Calculated properties

AlPbP in P3m1 was studied in SCAN+rVV10, where its unit cell volume equals 152.2 Å³, its number of formula units Z equals 2 and its volume per atom equals 25.37 Å³. Mg2SSe in I41/amd was studied in r2SCAN meta-GGA, where its unit cell volume (16 atoms) equals 303.2 Å³ and its volume per atom equals 18.95 Å³. Ag₂Mn₃Cl₈ in No. 166 was studied in r²SCAN+U, where its conventional cell volume (hexagonal axes) equals 920.8 Å³, its number of formula units Z equals 3 and its volume per atom equals 23.61 Å³. Within GAM, Pb2MgSbBi in Cmc21 (remark: doubtful: it relaxed to a cell whose proportions differ from the given one's by over 8%) is found to have a conventional cell volume of 657.3 Å³ and a number of formula units Z of 4.